[DFT (PBE)] NaTl-type lithium aluminide: volume of the unit cell (Z = 8) = 257.3 Å³
[HSE06 hybrid DFT] SrGa2N2 in R-3m: volume of the unit cell (hexagonal axes) = 214.9 Å³, number of formula units Z = 3
[PET-OMat-S (machine-learned potential)] PdZn in P213: volume of the unit cell = 119.2 Å³, number of atoms in the cell = 8, volume per atom = 14.91 Å³
[PET-OMat-S (machine-learned potential)] Bi6Sb4SeS in C2/m: volume of the unit cell (24 atoms) = 742.7 Å³
[rigid-ion Morse (force field)] MgCu2TiO4 in P-6m2: volume of the unit cell (8 atoms) = 81.59 Å³
[DFT (PBEsol)] V3Zn in Pm-3n: volume of the unit cell = 104.0 Å³, number of atoms in the cell = 8
[DFT (PBE)] La2PtO4 in I4/mmm: volume of the unit cell (14 atoms) = 216.1 Å³
[SOGGA] Rb3AgTe in P63/m: volume of the unit cell (10 atoms) = 423.0 Å³, volume per atom = 42.30 Å³
[LAK] RaCaScPO6 in F-43m: volume of the unit cell = 477.5 Å³, number of atoms in the cell = 40
[r2SCAN meta-GGA] NaCdAsTe3 in R3m: volume of the unit cell (hexagonal axes) = 556.4 Å³, number of atoms in the cell = 18, volume per atom = 30.91 Å³
[r2SCAN meta-GGA] PrFe3CoSi4 in I4/mmm: volume of the unit cell = 473.8 Å³, number of formula units Z = 4
[PET-OMat-S (machine-learned potential)] Nb8CuNi3In12 in R-3m: volume of the unit cell (hexagonal axes) = 1349 Å³, number of atoms in the cell = 72, volume per atom = 18.73 Å³